First-principles data

Calculations on Mn2Sn2O5 (P21/c) with r2SCAN+U+rVV10 yield a conventional cell volume of 490.0 Å³, a number of formula units Z of 4 and a volume per atom of 13.61 Å³.
Calculations on Mn2Ga2Si (P-3m1) with CHGNet 0.3.0 (machine-learned potential) yield a conventional cell volume (5 atoms) of 71.90 Å³.
Calculations on Sc2ZrGaC (P4/mmm) with HISS yield a conventional cell volume of 88.36 Å³, a number of atoms in the cell of 5 and a volume per atom of 17.67 Å³.
With r2SCAN+rVV10, we obtain for Ca2Co4B4ON (Cmmm) a conventional cell volume (Z = 2) of 243.9 Å³.
With r2SCAN, we obtain for Pb2CrOsO6 (R-3) a conventional cell volume (hexagonal axes, Z = 3) of 364.2 Å³.
With MACE-MPA-0 (machine-learned potential), we obtain for Hf3TiCN3 (I4mm) a conventional cell volume of 181.5 Å³ and a number of atoms in the cell of 16.
Calculations on CrTiO3 (P-1) with r2SCAN+U yield a conventional cell volume (10 atoms) of 102.5 Å³.
Calculations on Hf2NbTiO8 (Pmm2) with SevenNet-l3i5 (machine-learned potential) yield a conventional cell volume (12 atoms) of 132.7 Å³.
Calculations on Sc2Mn2Ni15 (R-3m) with r2SCAN yield a conventional cell volume (hexagonal axes, 57 atoms) of 689.7 Å³.
With HSE06, we obtain for Li8PoTe3 (Pm-3m) a conventional cell volume (Z = 1) of 278.3 Å³.
Calculations on MgCd2ZnTe4 (R3m) with MACE-MPA-0 (machine-learned potential) yield a conventional cell volume (hexagonal axes) of 828.1 Å³ and a number of formula units Z of 3.
With r2SCAN+U, we obtain for NiMnCr2O6 (R3) a conventional cell volume (hexagonal axes, 30 atoms) of 288.3 Å³.
Calculations on iron tetraphosphide (C2221) with r2SCAN yield a conventional cell volume (20 atoms) of 281.6 Å³.
With PET-OMAD-S (machine-learned potential), we obtain for B2CS (R3m) a conventional cell volume (hexagonal axes, 12 atoms) of 106.1 Å³.
With PET-MAD-S 1.6 (machine-learned potential), we obtain for scheelite zirconium orthogermanate a conventional cell volume (Z = 4) of 251.2 Å³ and a volume per atom of 10.47 Å³.
Calculations on bismuth trioxide (Fdd2) with PBEsol yield a conventional cell volume (40 atoms) of 947.4 Å³.